| formula | symmetry | theory | remark | result |
|---|---|---|---|---|
| Sn2ZnMg3Ge2N8 | P1, no. 1 | PBE | - | cell volume 209.3 Å³; number of formula units Z 1 |
| PaRhBa2O6 | Fm-3m, no. 225 | r2SCAN | - | unit cell volume 594.4 Å³; number of atoms in the cell 40 |
| chalcopyrite CdGeP2 | - | PBEsol | - | unit cell volume (16 atoms) 354.7 Å³ |
| IrSrSi | P4/nmm, no. 129 | LDA | doubtful: it relaxed to a cell whose proportions differ from the given one's by over 8% | unit-cell volume (6 atoms) 132.8 Å³ |
| Sn2Si3 | Imm2 | PBEsol | - | cell volume V 506.0 Å³; number of formula units Z 4 |
| Ge2SSe3 | Cm, no. 8 | rVV10 | - | unit cell volume 342.7 Å³; number of atoms in the cell 12 |
| Sn3Sc2Sb2S12 | C2/m, no. 12 | HSE06+D3 | - | unit cell volume 1824 Å³; number of formula units Z 4; volume per atom 24.00 Å³ |
| Mg2ZnO3 | Cc | rigid-ion Morse (force field) | - | volume of the conventional unit cell 287.2 Å³; number of atoms in the cell 24; volume per atom 11.96 Å³ |
| CoIrGeSi | Pmn21, no. 31 | HISS+SOC | - | volume of the unit cell (8 atoms) 104.5 Å³; volume per atom 13.07 Å³ |
| ZrRhSi | Pnma | r2SCAN | - | volume of the unit cell 192.0 Å³; number of formula units Z 4 |
| Ga4SrBa3Si4 | P-6m2, no. 187 | r2SCAN | - | unit cell volume 312.9 Å³; number of formula units Z 1 |
| Co21B6Sb2 | Fm-3m | r2SCAN | - | volume of the unit cell (Z = 4) 1158 Å³; volume per atom 9.980 Å³ |
| RuPdSrGe2 | I-4m2, no. 119 | PET-MAD-S 1.6 (machine-learned potential) | - | conventional cell volume (10 atoms) 194.3 Å³; volume per atom 19.43 Å³ |
| ZrSeTe | P1 | r²SCAN+D3(BJ) | - | unit cell volume (Z = 4) 341.4 Å³; volume per atom 28.45 Å³ |
| Mg3K3SbAs2 | Cmme, no. 67 | r²SCAN+rVV10 | - | unit cell volume (Z = 4) 1012 Å³ |
| Ga4Pd4Mg3 | Immm, no. 71 | r2SCAN | - | cell volume V (22 atoms) 367.6 Å³ |
| PdZr | P4/nmm, no. 129 | r²SCAN+SOC | - | unit cell volume (Z = 2) 74.78 Å³; volume per atom 18.69 Å³ |
| cubic perovskite HfSnO3 | - | PBEsol | doubtful | unit cell volume (5 atoms) 68.63 Å³; volume per atom 13.73 Å³ |
| NiCuAg4Sb2 | Pmm2, no. 25 | MACE-MPA-0 (machine-learned potential) | - | volume of the unit cell 144.1 Å³; number of formula units Z 1; volume per atom 18.02 Å³ |
| Ta3Nb2Sb4 | Cm | PBE | - | unit cell volume 384.7 Å³; number of formula units Z 2 |
| GaHoBa2Se5 | Cmc21, no. 36 | HSE06 | - | unit-cell volume (36 atoms) 1065 Å³; volume per atom 29.59 Å³ |
| Pb3HgS4 | P4/mmm | PBEsol | - | unit cell volume 195.4 Å³; number of formula units Z 1 |
| NaLiSrSe2 | P3m1 | SCAN+rVV10 | - | cell volume V (Z = 1) 126.5 Å³ |
| AlFe4Ge | F-43m, no. 216 | r2SCAN | - | cell volume 319.4 Å³; number of formula units Z 4 |